r²SCAN gives AlNi2Ti2Sb (I-42d, no. 122) an unsigned quadrupole coupling constant (QCC) of Ni of 13.6 MHz, a highest ν_NQR(Ni) of 7.71 MHz, an electric field gradient (EFG) Vzz at aluminum nuclei of -0.37 ×10²¹ V/m², an Al-site field-gradient asymmetry parameter of 0.00, an unsigned quadrupole coupling constant (QCC) of Al of 1.31 MHz and a highest ν_NQR(Al) of 0.393 MHz.
r²SCAN gives NaInAsO4F (C2/c, no. 15) an unsigned quadrupole coupling constant (QCC) of In of 148 MHz, a highest ν_NQR(In) of 24.5 MHz, an electric field gradient (EFG) Vzz at arsenic nuclei of -1.60 ×10²¹ V/m², an As-site field-gradient asymmetry parameter of 0.17, an unsigned quadrupole coupling constant (QCC) of As of 12.0 MHz and a highest ν_NQR(As) of 6.05 MHz.
r²SCAN gives ZnZr2C (R-3m, no. 166) an unsigned quadrupole coupling constant (QCC) of Zn of 22.4 MHz, a highest ν_NQR(Zn) of 6.73 MHz, an electric field gradient (EFG) Vzz at carbon nuclei of 0.15 ×10²¹ V/m² and a C-site field-gradient asymmetry parameter of 0.00.
r²SCAN predicts that CaCs4F5 (I4/m, no. 87) has an unsigned quadrupole coupling constant (QCC) of Ca of 0.375 MHz and a highest ν_NQR(Ca) of 0.080 MHz.
r2SCAN+U+rVV10 predicts that C2H7Cl2MnNO2 (C2/c, no. 15) has an unsigned quadrupole coupling constant (QCC) of Mn of 31.7 MHz and a highest ν_NQR(Mn) of 8.60 MHz.
r2SCAN+rVV10 gives C7H8Cl3N4ORe (P-1) an unsigned quadrupole coupling constant (QCC) of O of 4.18 MHz and a highest ν_NQR(O) of 1.25 MHz.
r2SCAN+rVV10 gives C15H15NO4S (P-1, no. 2) an unsigned quadrupole coupling constant (QCC) of S of 10.0 MHz and a highest ν_NQR(S) of 5.11 MHz.
r²SCAN predicts that Zn2Mg3Sc2 (Cmmm, no. 65) has an unsigned quadrupole coupling constant (QCC) of Zn of 14.7 MHz and a highest ν_NQR(Zn) of 4.16 MHz.
r2SCAN+U predicts that MnTiWO6 (P-31c) has an unsigned quadrupole coupling constant (QCC) of Ti of 6.80 MHz, a highest ν_NQR(Ti) of 1.46 MHz, an electric field gradient (EFG) Vzz at tungsten nuclei of 10.8 ×10²¹ V/m², a W-site field-gradient asymmetry parameter of 0.00, an electric field gradient (EFG) Vzz at oxygen nuclei of 2.47 ×10²¹ V/m² and an O-site field-gradient asymmetry parameter of 0.80.
r²SCAN predicts that Hf2VSi2 (P4/mbm) has an unsigned quadrupole coupling constant (QCC) of V of 1.56 MHz, a highest ν_NQR(V) of 0.322 MHz, an electric field gradient (EFG) Vzz at silicon nuclei of 2.04 ×10²¹ V/m² and a Si-site field-gradient asymmetry parameter of 0.19.
r²SCAN gives Cu6Zr2Mg (P6/mmm, no. 191) an unsigned quadrupole coupling constant (QCC) of Zr of 28.2 MHz, a highest ν_NQR(Zr) of 8.47 MHz, an electric field gradient (EFG) Vzz at copper nuclei of 4.82 ×10²¹ V/m², a Cu-site field-gradient asymmetry parameter of 0.78, an unsigned quadrupole coupling constant (QCC) of Cu of 25.6 MHz and a highest ν_NQR(Cu) of 14.1 MHz.
r²SCAN predicts that TaAmSr2O6 (P21/c, no. 14) has an unsigned quadrupole coupling constant (QCC) of Ta of 329 MHz and a highest ν_NQR(Ta) of 67.0 MHz.
r²SCAN gives Ga2MgSr (Pnma, no. 62) an unsigned quadrupole coupling constant (QCC) of Mg of 5.77 MHz and a highest ν_NQR(Mg) of 1.55 MHz.
r²SCAN predicts that Ca2Pd4Ge3Bi (P-4m2) has an unsigned quadrupole coupling constant (QCC) of Bi of 425 MHz and a highest ν_NQR(Bi) of 70.8 MHz.
r²SCAN predicts that Hf2ZrNb (P4/mmm) has an unsigned quadrupole coupling constant (QCC) of Zr of 18.6 MHz, a highest ν_NQR(Zr) of 5.59 MHz, an electric field gradient (EFG) Vzz at niobium nuclei of 6.86 ×10²¹ V/m², a Nb-site field-gradient asymmetry parameter of 0.00, an unsigned quadrupole coupling constant (QCC) of Nb of 53.1 MHz and a highest ν_NQR(Nb) of 8.84 MHz.
r²SCAN predicts that Ta2Ca2O7 (Fd-3m, no. 227) has an unsigned quadrupole coupling constant (QCC) of Ta of 507 MHz and a highest ν_NQR(Ta) of 109 MHz.
r2SCAN+rVV10 predicts that RbSH·H2O (Cmc21, no. 36) has an unsigned quadrupole coupling constant (QCC) of O of 7.79 MHz, a highest ν_NQR(O) of 2.12 MHz, an electric field gradient (EFG) Vzz at sulfur nuclei of 17.5 ×10²¹ V/m², a S-site field-gradient asymmetry parameter of 0.07, an unsigned quadrupole coupling constant (QCC) of S of 29.4 MHz and a highest ν_NQR(S) of 14.7 MHz.
r²SCAN predicts that MgZrGa (I4/mmm) has an unsigned quadrupole coupling constant (QCC) of Zr of 10.5 MHz, a highest ν_NQR(Zr) of 3.14 MHz, an electric field gradient (EFG) Vzz at gallium nuclei of 3.00 ×10²¹ V/m², a Ga-site field-gradient asymmetry parameter of 0.00, an unsigned quadrupole coupling constant (QCC) of Ga of 12.4 MHz and a highest ν_NQR(Ga) of 6.20 MHz.
r²SCAN predicts that Al2IrBa2 (R-3m, no. 166) has an unsigned quadrupole coupling constant (QCC) of Al of 15.2 MHz and a highest ν_NQR(Al) of 4.57 MHz.
r2SCAN+rVV10 predicts that AlK3Cs6Sb4 (P63/mmc, no. 194) has an unsigned quadrupole coupling constant (QCC) of K of 2.76 MHz, a highest ν_NQR(K) of 1.39 MHz, an electric field gradient (EFG) Vzz at aluminum nuclei of 4.22 ×10²¹ V/m², an Al-site field-gradient asymmetry parameter of 0.00, an unsigned quadrupole coupling constant (QCC) of Al of 15.0 MHz and a highest ν_NQR(Al) of 4.49 MHz.
r²SCAN gives ZnNi3Sr2As4 (P-4m2, no. 115) an unsigned quadrupole coupling constant (QCC) of Zn of 0.193 MHz and a highest ν_NQR(Zn) of 0.058 MHz.
r2SCAN+rVV10 predicts that La4Bi2AsS (Imma) has an unsigned quadrupole coupling constant (QCC) of S of 1.84 MHz and a highest ν_NQR(S) of 0.920 MHz.
r2SCAN+rVV10 predicts that AuRb5OBr2 (Cmcm, no. 63) has an unsigned quadrupole coupling constant (QCC) of Br of 20.7 MHz and a highest ν_NQR(Br) of 11.6 MHz.
r2SCAN+U+rVV10 gives MnCeNa2Cl8 (P2/m, no. 10) an unsigned quadrupole coupling constant (QCC) of Mn of 57.7 MHz and a highest ν_NQR(Mn) of 17.1 MHz.
r²SCAN gives BaGeN (C2/m, no. 12) an unsigned quadrupole coupling constant (QCC) of Ge of 38.3 MHz, a highest ν_NQR(Ge) of 6.38 MHz, an electric field gradient (EFG) Vzz at nitrogen nuclei of -1.26 ×10²¹ V/m², a N-site field-gradient asymmetry parameter of 0.34, an unsigned quadrupole coupling constant (QCC) of N of 0.622 MHz and a highest ν_NQR(N) of 0.520 MHz.
r2SCAN+rVV10 gives C8H6BrIN2O3 (P-1, no. 2) an unsigned quadrupole coupling constant (QCC) of Br of 619 MHz and a highest ν_NQR(Br) of 311 MHz.
r²SCAN predicts that Pt14MnTi (P4/mmm, no. 123) has an unsigned quadrupole coupling constant (QCC) of Mn of 1.74 MHz and a highest ν_NQR(Mn) of 0.523 MHz.
r²SCAN predicts that Ga4Au8Ca (I4/mmm, no. 139) has an unsigned quadrupole coupling constant (QCC) of Ga of 15.2 MHz and a highest ν_NQR(Ga) of 7.71 MHz.
r2SCAN+U gives UBe2RbCl8 (R-3, no. 148) an unsigned quadrupole coupling constant (QCC) of Be of 0.485 MHz and a highest ν_NQR(Be) of 0.243 MHz.
r²SCAN predicts that HfZrO4 (P-4m2) has an unsigned quadrupole coupling constant (QCC) of Zr of 24.1 MHz and a highest ν_NQR(Zr) of 7.24 MHz.
r²SCAN predicts that Rh4Ba2Sb3As (P-4m2, no. 115) has an unsigned quadrupole coupling constant (QCC) of As of 94.8 MHz and a highest ν_NQR(As) of 47.4 MHz.
r²SCAN predicts that In2Rh4NiSc (P4/mmm, no. 123) has an unsigned quadrupole coupling constant (QCC) of Ni of 33.8 MHz, a highest ν_NQR(Ni) of 16.9 MHz, an electric field gradient (EFG) Vzz at rhodium nuclei of 1.02 ×10²¹ V/m² and a Rh-site field-gradient asymmetry parameter of 0.29.